Task: estimate the r2SCAN+rVV10 result for ZnSr2AsP in Cmc21, #36.
Answer: dE_g/dP 52.1 meV/GPa, calculated band gap volume deformation potential -2.64 eV, calculated slope of the minimum direct gap vs. ln(V/V0) -2.64 eV and bulk modulus 50.5 GPa

Task: estimate the r2SCAN result for AlGaCo2Fe2Ti2 in P-4m2, #115.
Answer: dE_g/dP 1.3 meV/GPa, calculated band gap volume deformation potential -0.28 eV, calculated slope of the minimum direct gap vs. ln(V/V0) -0.32 eV and bulk modulus 210 GPa